| Compound | Space group | Case | Method | Volume [Å³ per atom] |
|---|---|---|---|---|
| C12H8CaN2O6 | P2_1/c, no. 14 | - | r²SCAN+rVV10 | 9.7 |
| CaMgIn2 | Fm-3m, no. 225 | - | TPSS | 25.3 |
| TaIrZn | P-62m, no. 189 | - | r2SCAN | 15.2 |
| WMo3Se7Te | P3m1, no. 156 | at a pressure of 4.5 GPa | r²SCAN+D3(BJ) | 19.5 |
| Cr2Mn4Al3C3 | C2/c, no. 15 | - | r2SCAN | 11.7 |
| HgIn2Te3Se | P1 | - | r²SCAN+rVV10 | 33.5 |
| Zr4RhCu | P4/mmm, no. 123 | - | r2SCAN | 19.4 |
| Cu3Al | R-3m, no. 166 | - | r2SCAN | 12.2 |
| Ba2Cu2In | Immm, no. 71 | - | PBEsol | 26.6 |
| Sc2FeB6 | Pbam, no. 55 | - | r2SCAN | 9.0 |
| Sr2ScTaO6 | P4/mmm, no. 123 | - | r2SCAN | 13.4 |
| chromium tetraphosphide | C2/c, no. 15 | - | r²SCAN+D3 | 15.2 |